Simulation summary

Calculations on Au2O in the cuprite structure with DFT-PBEsol (remark: doubtful) yield a unit-cell volume (Z = 2) of 102.5 Å³.
Calculations on CdAgTlTe3 in No. 8 with DFT-r2SCAN yield a unit-cell volume of 423.5 Å³ and a number of atoms in the cell of 12.
Calculations on ZnLa6Si2 in No. 71 with DFT-r2SCAN yield a unit-cell volume (36 atoms) of 1094 Å³.
With PET-OMAD-S (machine-learned potential), we obtain for AlInPAs in No. 115 a unit-cell volume of 192.2 Å³ and a number of formula units Z of 2.
With DFT-r2SCAN, we obtain for Ga2ZnPt2 in No. 164 a unit-cell volume (Z = 1) of 80.75 Å³.
With DFT-HSE06, we obtain for AlGa5As6 in No. 21 a unit-cell volume (Z = 2) of 550.7 Å³.
With r2SCAN+rVV10, we obtain for Bi2ClF5 in No. 11 a unit-cell volume (Z = 2) of 247.7 Å³.
With r2SCAN+rVV10, we obtain for GeSeS in No. 24 a unit-cell volume (12 atoms) of 302.3 Å³ and a volume per atom of 25.19 Å³.